Calculated properties

Formula & Space group & Method & Result \\
\hline
ordered Zr$_{1.5}$Ti$_{0.5}$Ga & Cmmm & r²SCAN & distance to the convex hull 84 meV atom⁻¹; E$_{coh}$ per atom 5.02 eV per atom; DOS at E$_{F}$ 0.63 per eV per atom; Sommerfeld constant without mass enhancement 4.47 mJ/(mol K²); mass density 6.62 g/cm3 \\
Ca$_{3}$Mg$_{2}$Pd$_{4}$ & C2/m & r²SCAN & distance to the convex hull 44 meV atom⁻¹; E$_{coh}$ per atom 3.53 eV per atom; DOS at E$_{F}$ 0.42 per eV per atom; Sommerfeld constant without mass enhancement 8.91 mJ/(mol K²); mass density 4.95 g/cm3 \\
HfZrPdAg & P4mm & r²SCAN & distance to the convex hull 0.0 meV atom⁻¹; E$_{coh}$ per atom 5.16 eV per atom; DOS at E$_{F}$ 0.48 per eV per atom; Sommerfeld constant without mass enhancement 4.52 mJ/(mol K²); mass density 10.57 g/cm3; formation enthalpy with spin-orbit coupling -0.408 eV per atom \\
LaFe$_{6}$Sn$_{6}$ & P6/mmm & r²SCAN & distance to the convex hull 125 meV atom⁻¹; E$_{coh}$ per atom 4.01 eV per atom; DOS at E$_{F}$ 0.51 per eV per atom; Sommerfeld constant without mass enhancement 15.6 mJ/(mol K²); mass density 8.29 g/cm3; formation enthalpy with spin-orbit coupling -0.046 eV per atom \\
Ca$_{2}$BiPtO$_{6}$ & P2$_{1}$/c & r²SCAN & distance to the convex hull 61 meV atom⁻¹; E$_{coh}$ per atom 4.76 eV per atom; DOS at E$_{F}$ 0.08 per eV per atom; Sommerfeld constant without mass enhancement 1.8 mJ/(mol K²); mass density 7.39 g/cm3; formation enthalpy with spin-orbit coupling -1.809 eV per atom \\
Y$_{2}$PtIn$_{3}$ & Pmm2 & r²SCAN & distance to the convex hull 108 meV atom⁻¹; E$_{coh}$ per atom 4.29 eV per atom; DOS at E$_{F}$ 0.50 per eV per atom; Sommerfeld constant without mass enhancement 7.08 mJ/(mol K²); mass density 8.28 g/cm3; formation enthalpy with spin-orbit coupling -0.769 eV per atom \\
Y6FeBi2 & P-62m & r2SCAN+rVV10 & distance to the convex hull 15 meV atom⁻¹; E$_{coh}$ per atom 4.53 eV per atom; DOS at E$_{F}$ 0.63 per eV per atom; Sommerfeld constant without mass enhancement 13.32 mJ/(mol K²); mass density 6.61 g/cm3; formation enthalpy with spin-orbit coupling -0.501 eV per atom \\
Ba$_{2}$Cu$_{2}$Zn$_{3}$ & C2/m & r²SCAN & distance to the convex hull 47 meV atom⁻¹; E$_{coh}$ per atom 2.45 eV per atom; DOS at E$_{F}$ 0.58 per eV per atom; Sommerfeld constant without mass enhancement 9.59 mJ/(mol K²); mass density 6.24 g/cm3 \\
LaAuZn$_{2}$Ga & Imm2 & r²SCAN & distance to the convex hull 38 meV atom⁻¹; E$_{coh}$ per atom 3.20 eV per atom; DOS at E$_{F}$ 0.55 per eV per atom; Sommerfeld constant without mass enhancement 6.50 mJ/(mol K²); mass density 8.86 g/cm3; formation enthalpy with spin-orbit coupling -0.584 eV per atom \\
Cs3Ag2NiCl9 & P-3m1 & r2SCAN+U+rVV10 & distance to the convex hull 40 meV atom⁻¹; DOS at E$_{F}$ 0.27 per eV per atom; Sommerfeld constant without mass enhancement 9.4 mJ/(mol K²); mass density 4.28 g/cm3 \\
Pr$_{2}$Co$_{5}$B$_{2}$ & Cmcm & r²SCAN & distance to the convex hull 115 meV atom⁻¹; DOS at E$_{F}$ 0.46 per eV per atom; Sommerfeld constant without mass enhancement 9.72 mJ/(mol K²); mass density 8.43 g/cm3; net moment of the non-4f electrons 0.00 μB per formula unit \\
Y$_{3}$Pd$_{12}$Ga & P4/mmm & r²SCAN & distance to the convex hull 17 meV atom⁻¹; E$_{coh}$ per atom 4.80 eV per atom; DOS at E$_{F}$ 0.57 per eV per atom; Sommerfeld constant without mass enhancement 21.6 mJ/(mol K²); mass density 10.11 g/cm3 \\
Ba$_{2}$RhPd$_{3}$Sb$_{4}$ & P-4m2 & r²SCAN & distance to the convex hull 23 meV atom⁻¹; E$_{coh}$ per atom 4.03 eV per atom; DOS at E$_{F}$ 0.56 per eV per atom; Sommerfeld constant without mass enhancement 13.1 mJ/(mol K²); mass density 8.08 g/cm3; formation enthalpy with spin-orbit coupling -0.827 eV per atom \\
Ta2NbW & P4/mmm & r²SCAN & distance to the convex hull 17 meV atom⁻¹; E$_{coh}$ per atom 7.62 eV per atom; DOS at E$_{F}$ 1.07 per eV per atom; Sommerfeld constant without mass enhancement 10.08 mJ/(mol K²); mass density 15.24 g/cm3; formation enthalpy with spin-orbit coupling -0.040 eV per atom \\
Ti9ZnBi2 & P4/mmm & r²SCAN & distance to the convex hull 57 meV atom⁻¹; E$_{coh}$ per atom 4.13 eV per atom; DOS at E$_{F}$ 0.83 per eV per atom; Sommerfeld constant without mass enhancement 23.4 mJ/(mol K²); mass density 7.02 g/cm3; formation enthalpy with spin-orbit coupling -0.093 eV per atom \\
YMnSi & Pnma & r²SCAN & distance to the convex hull 16 meV atom⁻¹; E$_{coh}$ per atom 4.66 eV per atom; DOS at E$_{F}$ 0.79 per eV per atom; Sommerfeld constant without mass enhancement 5.61 mJ/(mol K²); mass density 4.96 g/cm3 \\